Simulation summary

1. W2VB4 (Immm, No. 71): HSE06 softest optical mode frequency at q = 0 (negative if unstable) 141.8 cm⁻¹
2. FrKBr2 (R-3m): r²SCAN softest optical mode frequency at q = 0 (negative if unstable) 51.91 cm⁻¹, relative permittivity εr (electronic contribution, averaged over directions) 2.529, orientationally averaged refractive index in the long-wavelength limit 1.590, optical anisotropy Δn (ne − no) 0.013
3. Y2Ru2Ga (Immm, No. 71): HSE06 softest optical mode frequency at q = 0 (negative if unstable) 101.3 cm⁻¹
4. monoclinic Ag2CO3: HSE06 softest optical mode frequency at q = 0 (negative if unstable) 18.62 cm⁻¹
5. Sr2GaPO6 (Fm-3m, No. 225): PET-OMAD-S (machine-learned potential) softest optical mode frequency at q = 0 (negative if unstable) 115.8 cm⁻¹, average lattice thermal conductivity at 300 K 7.837 W/(m·K), average κL at 300 K (isotopically pure) 7.875 W/(m·K)
6. MgCdInBi (Pmmm, No. 47), -2.4% uniaxial strain along [001], other dimensions held: MACE-MPA-0 (machine-learned potential) (remark: doubtful: it relaxed to a cell whose proportions differ from the given one's by over 8%) softest optical mode frequency at q = 0 (negative if unstable) 32.50 cm⁻¹
7. InGaAl2N4 (I-42m, No. 121), -2.4% biaxial strain in the (001) plane: PET-OMat-S (machine-learned potential) softest optical mode frequency at q = 0 (negative if unstable) 174.6 cm⁻¹
8. ordered Sn0.2Si0.8C (Imm2, No. 44): r²SCAN softest optical mode frequency at q = 0 (negative if unstable) 157.8 cm⁻¹, average lattice thermal conductivity at 300 K 129.4 W/(m·K), average κL at 300 K (isotopically pure) 152.5 W/(m·K)
9. Ag8Al2P (C2/m): PET-OMat-S (machine-learned potential) softest optical mode frequency at q = 0 (negative if unstable) 34.60 cm⁻¹
10. NiAlCu2 (I-4m2, No. 119): HSE06 softest optical mode frequency at q = 0 (negative if unstable) 155.1 cm⁻¹
11. In4NP3 (R3m), +3% biaxial strain in the (0001) plane: GGA-PBEsol softest optical mode frequency at q = 0 (negative if unstable) 41.27 cm⁻¹
12. Sc3CuAl3Ge2 (P-62m, No. 189): GGA-PBEsol softest optical mode frequency at q = 0 (negative if unstable) 140.0 cm⁻¹, e-ph resistivity at 300 K (I ∥ ab) 28.17 μΩ cm, c-axis ρe-ph at 300 K 43.67 μΩ cm, electron-phonon coupling parameter 0.351, mean free path le of conduction electrons at 300 K 5.891 nm